PBEsol+DMFT at 600 K with a fixed double counting gives CoLaGe (P4/nmm, no. 129) (double counting: fixed, bands: pbesol, kelvin: 600) a DMFT magnetic-ion character of the band-edge states (lesser of the two edge values, 0 if there is no gap or a broad band defines it) of 0.00 % and an electronic heat capacity coefficient by DMFT of 20.4 mJ/(mol K²). r2SCAN gives Ba₂CuB₂O₆ (C2/m, no. 12) a vibrational entropy at 50 K of 23 J/(mol K), a vibrational entropy at 100 K of 73 J/(mol K), a vibrational entropy at 200 K of 162 J/(mol K), a vibrational entropy at 298 K of 231 J/(mol K), a vibrational entropy at 600 K of 383 J/(mol K) and a vibrational entropy at 1000 K of 510 J/(mol K). r2SCAN gives IrLaO₅ (P1̄, no. 2) an energy above the convex hull of 147 meV/atom, an atomisation energy per atom of 5.26 eV per atom, an electronic density of states at the Fermi level N(EF) of 0.15 per eV per atom, a bare Sommerfeld coefficient of 2.45 mJ/(mol K²), a theoretical density of 6.61 g/cm3 and an E_form (SOC) of -1.660 eV per atom. r2SCAN predicts that Nb5Mo4Ni (P4/mmm) has an energy above the convex hull of 48 meV/atom, an atomisation energy per atom of 6.03 eV per atom, an electronic density of states at the Fermi level N(EF) of 0.74 per eV per atom, a bare Sommerfeld coefficient of 17.5 mJ/(mol K²) and a theoretical density of 9.25 g/cm3. r2SCAN gives Ir₆RhFe₂ (P1̄, no. 2) an energy above the convex hull of 63 meV/atom, an atomisation energy per atom of 6.44 eV per atom, an electronic density of states at the Fermi level N(EF) of 0.91 per eV per atom, a bare Sommerfeld coefficient of 19.26 mJ/(mol K²), a theoretical density of 18.36 g/cm3 and an E_form (SOC) of -0.058 eV per atom. PBEsol+DMFT predicts that MnAl3 (P42/mnm) has a coefficient of the T-linear term in the electronic heat capacity of 17.072 mJ/(mol K²). r2SCAN gives Pt₅MnTa₄ (P4/mmm, no. 123) an energy above the convex hull of 3 meV/atom, an atomisation energy per atom of 7.05 eV per atom, an electronic density of states at the Fermi level N(EF) of 0.35 per eV per atom, a bare Sommerfeld coefficient of 8.2 mJ/(mol K²), a theoretical density of 18.37 g/cm3 and an E_form (SOC) of -0.695 eV per atom. r2SCAN predicts that MnRh2Te2Se2 (C2/m) has a vibrational entropy at 50 K of 28.0 J/(mol K), a vibrational entropy at 100 K of 91.0 J/(mol K), a vibrational entropy at 200 K of 189.7 J/(mol K), a vibrational entropy at 298 K of 254.8 J/(mol K), a vibrational entropy at 600 K of 374.5 J/(mol K) and a vibrational entropy at 1000 K of 462.7 J/(mol K).